orthorhombic BeMoHfSi (Amm2); LDA; ΔHf: -0.54 eV/atom
Al3InP2AsSb (Pmm2); PBE; ΔHf: -0.36 eV/atom
Cs2TaTlPo4 (I-42m); r²SCAN+rVV10; ΔHf: -0.56 eV/atom
orthorhombic BiTlSiTe4 (I222); r2SCAN; ΔHf: -0.18 eV/atom
cubic CdAgTi6 (Pm-3); r2SCAN; ΔHf: 0.02 eV/atom
tetragonal Sn2Cs3Br7 (I4/mmm); r²SCAN+rVV10; ΔHf: -1.47 eV/atom
hexagonal UAgCaCl6 (P-6); r²SCAN+rVV10; ΔHf: -2.13 eV/atom
monoclinic Ag2LiSbS3 (Cc); r²SCAN+rVV10; ΔHf: -0.48 eV/atom